r2SCAN run on Sr₂LaIrO₆ (C2/m) finished: calculated band gap = 0.19 eV
HSE06 run on Nb₂PtAl₃ (P6₃/mmc), on the lattice of Nb2NiAl3 finished: density of states within about 0.4 eV of the Fermi level = 0.250 states/eV per atom
r2SCAN shifted to the HSE06 gap + SOC run on SrUSn2S6 (R3) finished: calculated onset above band gap = 0.21 eV, onset of direct absorption at 10 per μm = 1.38 eV, direct absorption at 589 nm = 24 per μm, efficiency of an ideal solar cell 0.5 μm thick by direct absorption = 26.0 %
r2SCAN run on PbCeCuSe4 (P21/m) finished: states at the Fermi level per eV per atom of its element (Pb 6s) = 0.003, states at the Fermi level per eV per atom of its element (Pb 6p) = 0.018, states at the Fermi level per eV per atom of its element (Ce 5d) = 0.041, states at the Fermi level per eV per atom of its element (Ce 4f) = 2.71, states at the Fermi level per eV per atom of its element (Cu 3d) = 0.12, states at the Fermi level per eV per atom of its element (Se 4p) = 0.11
OFR2 run on TiMo₂ (P4/nmm) finished: density of states within about 0.2 eV of the Fermi level = 1.011 states/eV per atom
r2SCAN run on V4InAlC2 (P-6m2) (remark: metallic, and in good metals electrons carry most of the heat) finished: electronic thermal conductivity by Wiedemann Franz at 300 K = 29 W/(m K), bulk over shear modulus = 1.38, longitudinal sound speed = 7.47 km/s, transverse sound speed = 4.53 km/s, mean sound speed = 5.01 km/s, Debye temperature = 642 K, minimum lattice thermal conductivity = 1.7 W/(m K)
r2SCAN run on Ni₃Cu (Pmm2) finished: permittivity at 633 nm (ε1) = -15, permittivity at 633 nm (ε2) = 20
r2SCAN run on Ag₂Ga₂GeO₆ (C2/m) finished: mean Bader charge (Ag) = 0.59 e, mean Bader charge (Ga) = 1.99 e, mean Bader charge (Ge) = 2.49 e, mean Bader charge (O) = -1.27 e